At the LDA level, HfZr7C4O (space group R3m) shows a cell volume (hexagonal axes) of 583.4 Å³ and a number of atoms in the cell of 39.
According to SevenNet-0 (machine-learned potential), BaCaPb₂Sn₄O₁₂ (space group P4/mmm, tetragonal) has a unit cell volume of 281.0 Å³, a number of formula units Z of 1 and a volume per atom of 14.05 Å³.
According to HSE06, In₃Ga₂P₂As₃ (space group Cm, monoclinic) has a cell volume of 504.9 Å³ and a number of atoms in the cell of 20.
At the r2SCAN level, MnPd₆Cu₂ (space group C2/m, monoclinic) shows a volume of the unit cell (Z = 2) of 255.4 Å³ and a volume per atom of 14.19 Å³.